Computed values

[r2SCAN+rVV10] I-42m Cu2ZnSiTe4(110) on Pm-3m BaSnO3(110), fit 2: work of separation (WoS) = 0.865 J/m², closest atomic contact across the interface = 1.87 angstrom, interface dipole potential step ΔV = -0.133 eV
[r2SCAN+rVV10] cubic CoSi(110)/orthorhombic La3TaO7(001) interface (remark: this method failed a lab check: work of separation): work of separation (WoS) = 1.23 J/m²
[r2SCAN meta-GGA] AgMgCa3 in P21/m, No. 11: K0 = 25 GPa
[DFT (PBEsol)] Sc6ZnBi2 in P-62m, (10-10) surface, 13.5 Å film: work function = 3.45 eV
[r2SCAN+rVV10] Ba2Ag4SnBi3 in P-4m2: interband ε2 at 0.5 eV = 59, interband ε2 at 0.75 eV = 23, interband ε2 at 1 eV = 14, interband ε2 at 1.25 eV = 10, interband ε2 at 1.5 eV = 7.7, interband ε2 at 2 eV = 13
[r2SCAN meta-GGA] NiSmB4 (111) in Cmmm, No. 65, alternative termination, non-spin-polarized: surface formation energy = 1.84 J/m²
[HSE06+SOC] VHgO3 in P-1, No. 2, free carriers (electrons): Seebeck coefficient (1e+18 cm⁻³ doping, 900 K) = -760 μV/K, Seebeck coefficient (1e+19 cm⁻³ doping, 900 K) = -562 μV/K, Seebeck coefficient (1e+20 cm⁻³ doping, 900 K) = -365 μV/K, Seebeck coefficient (1e+21 cm⁻³ doping, 900 K) = -176 μV/K
[r2SCAN+rVV10] YSbTe in P4/nmm, No. 129: Vzz(Sb) = -42.5 ×10²¹ V/m², Sb-site field-gradient asymmetry parameter = 0.00, magnitude of the Sb quadrupole coupling constant = 558 MHz, max. NQR freq. (Sb) = 167 MHz, Te-site field-gradient asymmetry parameter = 0.00
[r2SCAN meta-GGA] Mg2Co6C in Fm-3m: local magnetic moment on Mg = -0.09 Bohr magnetons, local magnetic moment on Co = 1.30 Bohr magnetons, local magnetic moment on C = -0.07 Bohr magnetons
[r2SCAN meta-GGA] ordered Ge0.25Si0.75O2 in P3221, No. 154: hole effective mass in the ab plane = 28 m_0, hole mass parallel to the c-axis = 5.3 m_0
[DFT (PBEsol)] GaAg2CaGe in I4mm, No. 107 (remark: without LO-TO splitting): highest-frequency Γ mode without LO–TO splitting = 236 1/cm
[r2SCAN meta-GGA] Pt2PdRh4 in R-3m, No. 166: average interband ε₂ between 800 and 2500 nm = 78
[r2SCAN with HSE06 band edges] PtSnSe in Pca21, Br on Se's site, in the growth that favours it most (remark: further charges may be stable): formation energy with the Fermi level at midgap = 0.81 eV
[r2SCAN meta-GGA] Ca3Al4Sn2 in P-62m: theoretical bandgap energy = 0.00 eV
[r2SCAN meta-GGA] Sr2BaO3 in Immm, No. 71: single-crystal elastic constant C44 = 45.2 GPa, single-crystal elastic constant C55 = 54.2 GPa, single-crystal elastic constant C66 = 46.0 GPa
[r2SCAN meta-GGA] V2B3 in Cmcm, neutral V vacancy, site 4c at 0 0.07 0.25, V-rich: E_form = 2.96 eV
[r2SCAN+U] CrBaP2O7 in P-1, No. 2, temp. 300 K: κph = 2.1 W/(m·K), lattice thermal conductivity κ_pure of isotopically pure material = 2.1 W/(m·K), lattice thermal conductivity including grain-boundary scattering (100 nm grains) = 1.8 W/(m·K), lattice thermal diffusivity = 1.0 mm²/s, heat capacity at constant volume (Cv) = 2.10 MJ/(m³ K), heat-capacity-weighted anharmonic linewidth (% of frequency) = 2.5
[r2SCAN meta-GGA] AgYSrS3 in C2/m, No. 12: formation energy from the elements = -1.88 eV atom⁻¹
[r2SCAN+rVV10] TlBiP2Se6 in P21/c: crystal density = 5.91 g cm⁻³, energy above the convex hull of competing phases = -21 meV/atom, E_coh per atom = 3.13 eV atom⁻¹
[CAM-B3LYP] GaCu2SbSe4 in I-42m, No. 121: theoretical minimum direct band gap = 3.516 eV
[r2SCAN+SOC] Ba3P2Se4O4 in P-1, No. 2, free carriers (electrons): maximum PF/τ at room temperature = 7.2 ×10¹⁰ W/(m K² s), maximum PF/τ at 600 K = 14 ×10¹⁰ W/(m K² s), maximum PF/τ at 900 K = 18 ×10¹⁰ W/(m K² s)
[rVV10+U+SOC] SnCeO4 in P4/mmm, No. 123, (001) plane strained biaxially by -1.5%: min. optical phonon freq. at Γ (imag. as negative) = -266.3 1/cm
[DFT (PBEsol)] MoK2RbSe4 in I-42m, No. 121: magnetic moment = 0.11 Bohr magnetons per atom
[r2SCAN meta-GGA] In2Cu2PdNiTi2 in P-4m2, No. 115: interband ε2 at 0.5 eV = 27, interband ε2 at 0.75 eV = 33, interband ε2 at 1 eV = 41, interband ε2 at 1.25 eV = 31, interband ε2 at 1.5 eV = 19, interband ε2 at 2 eV = 13